Compound & Space group & Theory & Photon-energy span of the optically clear window above the lowest-lying plasmon mode [eV] & Width of the hyperbolic energy window [eV] & C* value in CIELAB colour space & CIELAB L* & a* (CIE 1976 L*a*b*) & CIE b* \\
\hline
Na$_2$Ga$_{11}$O$_{17}$ & No. 166 & r²SCAN & 4.21 & 0.00 & 12 & 21 & -3 & -12 \\